Simulation summary

beta-Si3N4, C substitutional on Si neighboring a N monovacancy (CSi–VN); DFT-HSE06 (remark: C_Si–v_N can rearrange into a lower defect); E_bind (isolated defects minus complex) for Fermi level at the valence band maximum: 2.77 eV; E_bind (isolated defects minus complex) for Fermi level in the middle of the gap: 2.69 eV; E_bind (isolated defects minus complex) for neutral pair from neutral constituents: 2.47 eV
In3SbTe2 (Immm); DFT-r2SCAN; formation energy per atom: -0.32 eV per atom
Pd7Se2(001)/AlSb(100) stack; r2SCAN+rVV10 (remark: this method failed a lab check: work of separation); work of separation per unit area: 2.49 J/m^2
BaAs (barium arsenide) (P-6m2); DFT-HSE06; theoretical bandgap: 0.88 eV
ThAuSi (thorium gold silicide) (P-6m2), (0001) facet, outermost layer Th, subsurface AuSi and, on the other side, outermost layer AuSi, subsurface Th; DFT-r2SCAN; avg. surface energy γs: 1.78 J/m^2; average isotropic surface stress (positive = tensile): 1.3 N/m
Ba2SrCr2O8 (P1); DFT-HSE06; theoretical bandgap: 2.32 eV
Ti2MoIr (Fm-3m); DFT-r2SCAN; G-modulus: 91.6 GPa; E-modulus: 242 GPa; Poisson coefficient: 0.32; theoretical density: 10.6 g/cm3; B: 221 GPa; elastic anisotropy index Aᵁ: 0.17
MgIn2O4 (P4122), electrons; r2SCAN + SOC; peak relaxation-time-normalized power factor at 600 K: 5.6 ×10¹⁰ W/(m K² s); peak relaxation-time-normalized power factor at 900 K: 10 ×10¹⁰ W/(m K² s)
Ag2NiCr3Se8 (silver nickel chromium selenide) (R-3m), (01-12) facet, outermost layer 2 Se, subsurface 2 Cr and, on the other side, outermost layer Ag, subsurface 2 Se; DFT-r2SCAN; avg. surface energy γs: 0.56 J/m^2; average isotropic surface stress (positive = tensile): 1.2 N/m
CoC2O4·4H2O (P-1); r2SCAN+U+rVV10; B/G ratio: 2.10; P-wave velocity VP: 4.40 km s⁻¹; shear sound velocity: 2.37 km s⁻¹; mean sound velocity vm: 2.65 km s⁻¹; Debye temperature θD: 382 K; glass limit of κ_lat: 1.2 W/(m K)
LaRuAl11 (C2/m); DFT-r2SCAN; volume-normalized absorption cross section of a small nanosphere in water (400–700 nm): 10 μm²/μm³; volume-normalized absorption cross section of a small nanosphere in water (700–1350 nm): 2.7 μm²/μm³
intermetallic MnAu4Al2 (I4/mmm); DFT-r2SCAN; Mn-3d N(EF) per eV per Mn atom: 0.32; Au-5d N(EF) per eV per Au atom: 0.068; Al-3p N(EF) per eV per Al atom: 0.25
YScO3–SrTiO3 heterointerface, coherently strained to (001)-oriented KTaO3; a dielectric-dependent hybrid + SOC; band offset VBM(YScO3) − VBM(SrTiO3): -0.268 eV; theoretical Eg(YScO3): 6.53 eV; theoretical Eg(SrTiO3): 3.37 eV
Ag3SiF8 (C222); DFT-HSE06; largest sphere-integrated Ag moment magnitude: 0.22 μ_B; largest sphere-integrated F moment magnitude: 0.14 μ_B
C18H14FN3O2S2 (P-1); r2SCAN+rVV10; E_hull: 284 meV per atom; atomization energy per atom: 5.07 eV per atom; theoretical density: 1.60 g/cm3
NaAgS (F-43m); DFT-r2SCAN; theoretical density: 4.399 g/cm3; average nearest-neighbor distance: 2.713 Å; a-axis lattice constant: 6.266 Å; average nearest-neighbor distance at the 4-coordinate Ag site: 2.713 Å
intermetallic Sc2Pd2In (Immm); DFT-r2SCAN; volume-normalized absorption cross section of a small nanosphere in water (400–700 nm): 18 μm²/μm³; volume-normalized absorption cross section of a small nanosphere in water (700–1350 nm): 7.2 μm²/μm³
Sr5MoN5 (strontium molybdenum nitride) (C2/m); r2SCAN+rVV10; G-modulus: 25 GPa; E-modulus: 64 GPa
LaRu2Ga2C (lanthanum ruthenium gallium carbide) (P4/mmm); DFT-r2SCAN; lanthanum 5d occupation number per atom: 2.2; mean energy of the filled lanthanum 5d states measured from the Fermi level: -3.10 eV; lanthanum 4f occupation number per atom: 0.2; mean energy of the filled lanthanum 4f states measured from the Fermi level: -1.97 eV; ruthenium 4d occupation number per atom: 7.1; mean energy of the filled ruthenium 4d states measured from the Fermi level: -3.17 eV
intermetallic Ti3Ru2Cu (P4/mmm), (101) facet, 8.7 Å thick layer; DFT-HSE06; theoretical bandgap: 0.00 eV
metanatrolite (Na2Al2Si3O10) (C2); DFT-r2SCAN; energy separation between the two highest valence bands: 0.10 eV
Ge, Ca diffusing interstitially, q = +2; RPA+ on HSE06's orbitals (remark: The program warned of gap_may_close); migration energy for three-dimensional diffusion: 1.44 eV
NdRhGe (neodymium rhodium germanide) (Pnma); DFT-r2SCAN; incompressibility: 105 GPa
Ti3Nb3Ge4 (Amm2); BEEF-vdW; volume: 16.5 A^3/atom
C6H4CdN2O4S3 (P212121); r2SCAN+rVV10; average volume of cadmium atoms by Bader partitioning: 15.2 Å3; average volume of carbon atoms by Bader partitioning: 7.6 Å3; average volume of oxygen atoms by Bader partitioning: 15.3 Å3; average volume of nitrogen atoms by Bader partitioning: 12.7 Å3; average volume of hydrogen atoms by Bader partitioning: 5.3 Å3; average volume of sulfur atoms by Bader partitioning: 24.3 Å3
Ni3B (nickel boride) (Pnma); DFT (LDA); theoretical density: 8.79 g/cm3; signed distance to the hull of all other phases (positive above): -24 meV per atom; DOS at EF: 0.65 per eV per atom [measured: density 8.19 g/cm³ (X-ray)]
intermetallic In4LaCd (P4/mmm); DFT-r2SCAN; N(E) within ~0.2 eV of EF: 0.566 states/eV per atom
CuNi2O4 (copper nickel oxide) (C2/c); r2SCAN+U; G-modulus: 76 GPa; E-modulus: 196 GPa
BaC8 (Fddd); DFT-r2SCAN; spectral reflectance R(λ) at 450 nm: 52 %; spectral reflectance R(λ) at 550 nm: 58 %; spectral reflectance R(λ) at 633 nm: 61 %; spectral reflectance R(λ) at 650 nm: 62 %
maricite-type AgMgVO4, neutral vanadium monovacancy (v_V), V-rich chemical potentials; DFT-r2SCAN; E_f (unrelaxed): 16.11 eV
Na3Tm2SbTe6 (C2/m); r2SCAN+rVV10 (remark: 4f levels left out); theoretical Eg^dir: 2.13 eV; theoretical band gap with SOC: 1.91 eV; theoretical direct gap Eg,dir with spin-orbit coupling included: 1.95 eV
Nb2Se9 (niobium selenide) (P-1), I substitutional on Se (ISe), most favourable growth environment for this defect, position 2i, (x, y, z) = (0.23, 0.43, 0.09); r2SCAN+rVV10 with HSE06 band edges (remark: further charges may be stable); formation energy at the VBM for charge state -1: 1.91 eV